Calculated properties

orthorhombic magnesium germanium nitride by PBE+D3 -> volume of the conventional unit cell (Z = 4) 194.0 Å³, volume per atom 12.12 Å³
LaScO$_3$ (lanthanum scandate) (space group P2$_1$/m, #11) by MACE-MPA-0 (machine-learned potential) -> unit cell volume 162.7 Å³, number of atoms in the cell 10
CoFe$_3$Ni$_7$Pd (space group Pmm2, #25) by PET-OMat-S (machine-learned potential) -> conventional cell volume (Z = 1) 136.9 Å³, volume per atom 11.41 Å³
HfMoNb (space group I4mm, #107) by DFT-r2SCAN -> unit-cell volume 109.8 Å³, number of atoms in the cell 6
CrGe$_6$Sn$_6$Te$_{13}$ (space group P1, #1) by DFT-PBEsol -> unit cell volume (Z = 1) 724.1 Å³
Mg$_2$S$_2$Se$_3$Zn$_3$ (space group R3m, #160) by DFT-r2SCAN -> unit-cell volume (hexagonal axes) 681.9 Å³, number of formula units Z 3, volume per atom 22.73 Å³
Ir$_2$RhSn$_3$Th$_3$ (space group P-6, #174) by DFT-r2SCAN -> unit-cell volume (9 atoms) 204.2 Å³
CoFe$_6$Mn (space group Amm2, #38) by SevenNet-l3i5 (machine-learned potential) -> cell volume V (16 atoms) 182.3 Å³
CsCl-type ruthenium monosilicide by PW91 -> unit-cell volume 25.75 Å³, number of atoms in the cell 2, volume per atom 12.88 Å³
La2TiRh3Ge4 (space group P-4m2) by DFT-r2SCAN -> cell volume V (Z = 1) 191.8 Å³
Ti6AgAu (space group Pm-3) by DFT-r2SCAN -> volume of the conventional unit cell 132.6 Å³, number of formula units Z 1, volume per atom 16.58 Å³
As$_4$LaSc$_3$ (space group Pm-3m, #221) by DFT-PBEsol -> unit cell volume 178.7 Å³, number of atoms in the cell 8, volume per atom 22.34 Å³
BeS (beryllium sulphide) (space group P6$_3$mc, #186) by r²SCAN+rVV10 -> cell volume V (8 atoms) 114.7 Å³, volume per atom 14.34 Å³
C15 TaV$_2$ by DFT-PBEsol -> unit-cell volume 352.6 Å³, number of atoms in the cell 24
Be2TcN3 (space group P63/mmc) by DFT-r2SCAN -> volume of the unit cell (Z = 2) 97.80 Å³
N (nitrogen) (space group C222$_1$, #20) by DFT (LDA) -> unit cell volume 138.3 Å³, number of atoms in the cell 8, volume per atom 17.29 Å³